First-principles data

L10 CoNi (space group P4/mmm)
functional: DFT-LDA
unit cell volume: 20.05 Å³
number of formula units Z: 1